r²SCAN gives BeCu₂S₄Sn (I4̄2m) a valence-band hole effective mass within the ab plane of 0.72 m0 and a m_h* (∥ c) of 0.82 m0.
r²SCAN predicts that Ca₉Ga₁₀Nb₂O₄₂Si₆ (P1) has a hole effective mass at 10° from [111] of 41 m0.
r²SCAN+U+rVV10 predicts that Na₂Mn₂(C₂O₄)₃·2H₂O (P2₁/c) has a hole effective mass along b of 36 m0.
r²SCAN+rVV10 predicts that HgS (Pmmn) has a hole effective mass along the a axis of 0.13 m0, a m_h* (∥ c) of 0.78 m0 and a hole effective mass along b of 2.3 m0.
r²SCAN+rVV10 gives C₁₂H₁₁NO₄ (P1̄) a m_h at 7° to [100] of 7.3 m0 and a hole mass 7° off the ab-plane normal of 44 m0.
r²SCAN+rVV10 gives C2H4Cl2Pt (P-1) a hole mass 29° off the ab-plane normal of 15 m0 and a m_h at 28° to [100] of 34 m0.
r²SCAN gives B₂O₆SnTi (R3̄) a valence-band hole effective mass within the ab plane of 1.4 m0 and a m_h* (∥ c) of 1.2 m0.
r²SCAN gives O₃SnSr (P2₁/c) a m_h at 9° to [100] of 2.6 m0, a hole mass 9° off the ab-plane normal of 5.9 m0 and a hole effective mass along b of 5.9 m0.
r²SCAN predicts that O₆SrWZr (P3̄1c) has a valence-band hole effective mass within the ab plane of 3.5 m0 and a m_h* (∥ c) of 3.2 m0.
r²SCAN predicts that BaCCl₂N₂Sr (Cm) has a m_h at 2° to [100] of 2.5 m0 and a hole effective mass along b of 11 m0.
r²SCAN gives KMnS₃Ti (P1̄) a hole effective mass m_h* at 14° from [010] of 4.2 m0 and a valence-band hole effective mass at an angle of 6° to c of 5.3 m0.
r²SCAN+rVV10 gives Ca₄MgSe₅ (R3̄m) a valence-band hole effective mass within the ab plane of 0.97 m0 and a m_h* (∥ c) of 0.57 m0.